Task: estimate the r2SCAN meta-GGA result for orthorhombic Sc8IrAl2 [Immm].
Answer: magnetic moment per formula unit 3.44 μB

Task: estimate the r2SCAN0 result for rhombohedral Sr3Ga2O6 [R-3].
Answer: magnetic moment per formula unit 0.00 μB

Task: estimate the r2SCAN meta-GGA result for tetragonal Ir3Pt19Cu2Si12 [P-42m].
Answer: magnetic moment per formula unit 0.00 μB

Q: What does DFT (PBE) give for cubic Li2PdGe [F-43m]?
A: The magnetic moment per formula unit is 0.00 μB.

Task: estimate the r2SCAN meta-GGA result for PtCdSn [R-3m].
Answer: magnetic moment per formula unit 0.00 μB

Task: estimate the r2SCAN meta-GGA result for orthorhombic Ca3La2Th4Sb9 [Immm].
Answer: magnetic moment per formula unit 0.00 μB

Q: What does r2SCAN meta-GGA give for orthorhombic Fe8OsBe6Si9 [Cmmm]?
A: The magnetic moment per formula unit is 0.00 μB.

Task: estimate the r2SCAN meta-GGA result for tetragonal EuCuSF [P4/nmm] (remark: the magnetic order is undecided).
Answer: magnetic moment per formula unit 7.0 μB

Q: What does DFT (PBEsol) give for CoNi3Al2 [P2/m] (remark: another spin order may be lower)?
A: The magnetic moment per formula unit is 1.65 μB.

Q: What does r2SCAN meta-GGA give for monoclinic Hf3CoSi3 [C2/m]?
A: The magnetic moment per formula unit is 0.00 μB.

Task: estimate the DFT (PBEsol) result for triclinic SrFe2P4O14 [P-1] (remark: not the ground state).
Answer: magnetic moment per formula unit 10.00 μB

Task: estimate the r2SCAN meta-GGA result for monoclinic Mo2Cr3C2 [C2/m].
Answer: magnetic moment per formula unit 0.76 μB

Task: estimate the WC result for orthorhombic MnP [Pnma] (remark: other calculations of this phase find no net moment).
Answer: magnetic moment per formula unit 1.28 μB

Task: estimate the r2SCAN meta-GGA result for tetragonal Ag3Sn4SiP6 [I-42m].
Answer: magnetic moment per formula unit 0.00 μB

Task: estimate the r2SCAN+U result for CsCrCl3 [Cmcm].
Answer: magnetic moment per formula unit 0.00 μB

Task: estimate the r2SCAN+U result for tetragonal Ba2FeTiO6 [P4/mmm].
Answer: magnetic moment per formula unit 4.0 μB